HSE06 with spin–orbit coupling run on junction between GaN and AlxGa1−xN (x = 0.1875), coherently strained to (0001)-oriented Al0.1875Ga0.8125N (remark: this method failed a lab check: barrier for holes) finished: valence band offset ΔEv (positive if lower in Al0.1875Ga0.8125N) = 0.145 eV
HSE06 with spin–orbit coupling run on In0.0625Al0.9375As0.6875P0.3125/Ge on Ge(110) finished: valence band offset ΔEv (positive if lower in Ge) = -1.303 eV, computed band gap of In0.0625Al0.9375As0.6875P0.3125 = 2.000 eV, computed band gap of Ge = 0.716 eV
a dielectric-dependent hybrid with spin–orbit coupling run on junction between SrTiO3 and PbZrxSn1−xO3 (x = 0.5), coherently strained to (001)-oriented KTaO3 finished: valence band offset ΔEv (positive if lower in PbZr0.5Sn0.5O3) = -0.360 eV, computed band gap of SrTiO3 = 3.371 eV, computed band gap of PbZr0.5Sn0.5O3 = 3.101 eV
a dielectric-dependent hybrid with spin–orbit coupling run on junction between SrxPb1−xZrO3 (x = 0.5) and La0.5Bi0.5Sc0.25Lu0.75O3, coherently strained to (001)-oriented PbHfO3 finished: valence band offset ΔEv (positive if lower in La0.5Bi0.5Sc0.25Lu0.75O3) = 0.179 eV, computed band gap of Sr0.5Pb0.5ZrO3 = 4.290 eV, computed band gap of La0.5Bi0.5Sc0.25Lu0.75O3 = 3.947 eV
HSE06 with spin–orbit coupling run on junction between AlxGa1−xN (x = 0.1875) and AlN, coherently strained to (10−10)-oriented Al0.875Ga0.125N (remark: this method failed a lab check: barrier for holes) finished: valence band offset ΔEv (positive if lower in AlN) = 0.749 eV
a dielectric-dependent hybrid with spin–orbit coupling run on junction between BiAlxSc1−xO3 (x = 0.75) and PbTiO3, coherently strained to (001)-oriented BiAl0.75Sc0.25O3 finished: valence band offset ΔEv (positive if lower in PbTiO3) = -0.267 eV, computed band gap of BiAl0.75Sc0.25O3 = 3.084 eV, computed band gap of PbTiO3 = 2.242 eV
a dielectric-dependent hybrid with spin–orbit coupling run on junction between KxAg1−xTaO3 (x = 0.5) and SrSnO3, coherently strained to (001)-oriented K0.5Ag0.5TaO3 finished: valence band offset ΔEv (positive if lower in SrSnO3) = 0.773 eV, computed band gap of K0.5Ag0.5TaO3 = 3.584 eV, computed band gap of SrSnO3 = 4.507 eV
a dielectric-dependent hybrid with spin–orbit coupling run on junction between La0.5Y0.5Al0.25In0.75O3 and KTaO3, coherently strained to (001)-oriented KTaO3 finished: valence band offset ΔEv (positive if lower in KTaO3) = 0.114 eV, computed band gap of La0.5Y0.5Al0.25In0.75O3 = 5.284 eV, computed band gap of KTaO3 = 3.775 eV